Simulation summary

tetragonal La7Ni16 in I-42m
functional: r²SCAN
unit cell volume: 758.1 Å³
number of formula units Z: 2

cubic Ni5ZnO8 in F-43m
functional: PBE+U
volume of the unit cell (56 atoms): 571.8 Å³

tetragonal FeCoAl2 in I4/mmm
functional: r²SCAN
cell volume (8 atoms): 95.28 Å³

tetragonal Zr4FeCo in I422
functional: EAM (force field)
remark: doubtful: it relaxed to a cell whose proportions differ from the given one's by over 8%
cell volume V (Z = 2): 217.2 Å³
volume per atom: 18.10 Å³